Simulation summary

crystal  space group  functional  result
LaY3Ge3  No. 161  r2SCAN  unit cell volume (hexagonal axes, 42 atoms) 1090 Å³; volume per atom 25.96 Å³
Hf2ZrS4Se2  No. 12  PET-OMAD-S+D3(BJ) (machine-learned potential)  unit cell volume (18 atoms) 380.7 Å³; volume per atom 21.15 Å³
Ti3AuIn2  No. 123  r2SCAN  unit cell volume 109.4 Å³; number of formula units Z 1
Tl3PS4  Pnma  vdW-DF-cx  unit cell volume 833.6 Å³; number of formula units Z 4
Be(BF4)F  No. 9  r²SCAN+rVV10  unit cell volume (28 atoms) 315.8 Å³
Sr3Ca3CoCu2Al3  Cm  HSE03+SOC  unit cell volume (Z = 2) 749.9 Å³
ScAl4N5  Imm2  PET-OMAD-S (machine-learned potential)  unit cell volume (20 atoms) 223.4 Å³
BaHfS3  No. 167  PET-MAD-S 1.6 (machine-learned potential)  unit cell volume (hexagonal axes, Z = 6) 738.9 Å³; volume per atom 24.63 Å³
TlPt2S3  P-3m1  HSE06  unit cell volume (Z = 2) 275.3 Å³; volume per atom 22.94 Å³
ZnCd3Se4  No. 8  Stillinger-Weber (force field)  unit cell volume 422.1 Å³; number of formula units Z 2; volume per atom 26.38 Å³
cubic double perovskite Ba2YBiO6  -  r²SCANh  unit cell volume 631.2 Å³; number of atoms in the cell 40
Ag2Cu5  No. 139  PBEsol  unit cell volume (14 atoms) 180.4 Å³
ScTa2(P2O7)3  P21/c  r2SCAN  unit cell volume 825.0 Å³; number of atoms in the cell 60
fcc Cu  -  PBE  unit cell volume (4 atoms) 48.09 Å³
Ni3PtSi4  No. 11  r2SCAN  unit cell volume (Z = 2) 203.5 Å³
InAl2N3  No. 44  PBEsol  unit cell volume (12 atoms) 143.0 Å³
Ti5Co4Ag  No. 123  PET-OMat-S (machine-learned potential)  unit cell volume 140.6 Å³; number of atoms in the cell 10
Ta2FeSi2  No. 127  TM  unit cell volume (10 atoms) 139.9 Å³; volume per atom 13.99 Å³
AgF2H  No. 194  PET-MAD-S 1.6 (machine-learned potential)  unit cell volume 110.7 Å³; number of atoms in the cell 8
ScPd2Cu  No. 123  rVV10  unit cell volume (4 atoms) 62.70 Å³; volume per atom 15.68 Å³
Y4W2Al3C3  No. 15  r2SCAN  unit cell volume (Z = 4) 846.7 Å³
Fe2IrCo2NiGa2  No. 115  PBEsol  unit cell volume (8 atoms) 94.89 Å³
MnFe2TcO6  No. 146  r²SCAN+U  unit cell volume (hexagonal axes) 319.2 Å³; number of formula units Z 3
Au  No. 229  PET-OMat-S (machine-learned potential)  unit cell volume 36.01 Å³; number of atoms in the cell 2; volume per atom 18.00 Å³
HfZr3Ni2Ge2Si2  No. 8  r2SCAN  unit cell volume (20 atoms) 324.7 Å³; volume per atom 16.24 Å³
TaNb3Ir5  Imm2  r2SCAN  unit cell volume (18 atoms) 285.2 Å³
Li2Rh  P6/mmm  PBEsol  unit cell volume (3 atoms) 39.03 Å³
ordered TaAs0.5P0.5  No. 44  r2SCAN  unit cell volume (8 atoms) 132.5 Å³
Na9TaV2Te12  No. 156  r2SCAN  unit cell volume (Z = 1) 756.4 Å³
MgCd  No. 166  PBEsol  unit cell volume (hexagonal axes) 127.6 Å³; number of formula units Z 3
Y2SbO2  I4/mmm  BEEF-vdW  unit cell volume (10 atoms) 200.7 Å³
Gd2Ni7P4  No. 31  PBE+U  unit cell volume (Z = 2) 352.0 Å³